First-principles data

Zr12IrIn3 (space group P4/mmm) by DFT (r2SCAN) → N(E_F) 0.96 per eV per atom
V4P3 (space group Cmcm) by DFT (r2SCAN) → N(E_F) 0.57 per eV per atom
FeNiPt2 (space group I4/mmm) by DFT (r2SCAN) → N(E_F) 0.85 per eV per atom
Y2PSe (space group Pmmn) by DFT (r2SCAN) → N(E_F) 0.27 per eV per atom
CaMg4 (space group I4/m) by DFT (r2SCAN) → N(E_F) 0.43 per eV per atom
Ca3Ni2O6 (space group I4/mmm) by r2SCAN+U → N(E_F) 0.18 per eV per atom
Sr2LaFe2O7 (space group I4/mmm) by r2SCAN+U → N(E_F) 0.076 per eV per atom
Mg2ZrCo9 (space group R-3m) by DFT (r2SCAN) → N(E_F) 0.91 per eV per atom
WMo (space group P21/m) by DFT (r2SCAN) → N(E_F) 0.46 per eV per atom
Y3Ag2Sn (space group Cmmm) by DFT (r2SCAN) → N(E_F) 0.79 per eV per atom
Fe2Pt4Cu3 (space group C2/m) by DFT (r2SCAN) → N(E_F) 0.40 per eV per atom
ZnAs (space group Cm) by DFT (r2SCAN) → N(E_F) 0.091 per eV per atom
Ca2Rh3Sb (space group R-3m) by DFT (r2SCAN) → N(E_F) 0.52 per eV per atom
Y2NiIr (space group P21/m) by DFT (r2SCAN) → N(E_F) 0.51 per eV per atom
Sr2LaInO (space group P4/mmm) by r2SCAN+rVV10 → N(E_F) 0.15 per eV per atom
PtCu4Zn4 (space group I4/mmm) by DFT (r2SCAN) → N(E_F) 0.31 per eV per atom
Sr7Sn3N2 (space group Cmmm) by DFT (r2SCAN) → N(E_F) 0.13 per eV per atom
Y2Au4Ga3Ge (space group P-4m2) by DFT (r2SCAN) → N(E_F) 0.40 per eV per atom
Hf4GaC2S (space group P-6m2) by DFT (r2SCAN) → N(E_F) 0.19 per eV per atom
Hf4AlP (space group I422) by DFT (r2SCAN) → N(E_F) 0.34 per eV per atom
GaAl (space group C2/m) by DFT (r2SCAN) → N(E_F) 0.39 per eV per atom
Cu2AuGa (space group Pmmn) by DFT (r2SCAN) → N(E_F) 0.30 per eV per atom
HfTi2Ni4As4 (space group Pm) by DFT (r2SCAN) → N(E_F) 0.21 per eV per atom
SrNiAuGa2 (space group P4/nmm) by DFT (r2SCAN) → N(E_F) 0.46 per eV per atom
La2AgAl (space group Pmm2) by DFT (r2SCAN) → N(E_F) 0.80 per eV per atom
LuBe13 (space group Fm-3c) by DFT (r2SCAN) → N(E_F) 0.17 per eV per atom
Sc8CoZn2 (space group C2/m) by DFT (r2SCAN) → N(E_F) 0.56 per eV per atom
V8AlGe2 (space group C2/m) by DFT (r2SCAN) → N(E_F) 0.54 per eV per atom
Cu3Mn3S8 (space group R-3m) by DFT (r2SCAN) → N(E_F) 0.33 per eV per atom
Ag4GaTe5 (space group I4/m) by r2SCAN+rVV10 → N(E_F) 0.48 per eV per atom
Nb5Ga2Ge (space group I4/mcm) by DFT (r2SCAN) → N(E_F) 0.43 per eV per atom
Cu4FeSe4 (space group I-42m) by DFT (r2SCAN) → N(E_F) 0.30 per eV per atom